First-principles data

Compound	Space group	Functional	Result
Zn$_6$Se$_5$S	P31m	PET-OMat-S (machine-learned potential)	unit-cell volume (12 atoms) 276.4 Å³
AuSb2	Pa-3	GGA-PBE	unit-cell volume (12 atoms) 311.8 Å³
Ti$_6$Hg$_2$PbC$_3$ (titanium mercury lead carbide)	P6$_3$/mmc	r2SCAN meta-GGA	unit-cell volume 360.0 Å³; number of atoms in the cell 24; volume per atom 15.00 Å³
rock-salt ScN	-	PBE+SOC	unit-cell volume (8 atoms) 91.82 Å³
NaLiRu2O6	C2	r2SCAN meta-GGA	unit-cell volume 221.1 Å³; number of atoms in the cell 20
GdVO$_4$ (gadolinium vanadium oxide)	I4$_1$/amd	r2SCAN meta-GGA	unit-cell volume 330.6 Å³; number of formula units Z 4
BaTiP$_2$ (barium titanium phosphide)	C2/m	PET-MAD-S 1.6 (machine-learned potential)	unit-cell volume 182.9 Å³; number of formula units Z 2
Ca3Y2Sb4	P21/c	r2SCAN meta-GGA	unit-cell volume (Z = 4) 1082 Å³; volume per atom 30.06 Å³